formula	symmetry	functional	calculated onset above band gap [eV]	onset of direct absorption at 10 per μm [eV]	direct absorption at 589 nm [per μm]	efficiency of an ideal solar cell 0.5 μm thick by direct absorption [%]
hexagonal magnesium copper phosphide MgCuP	P63mc, no. 186	r2SCAN shifted to the HSE06 gap	0.37	2.41	4.8	21.8
monoclinic bismuth selenide Bi2Se3	P21/m, no. 11	r2SCAN+rVV10 shifted to the HSE06 gap	0.17	1.99	17	27.1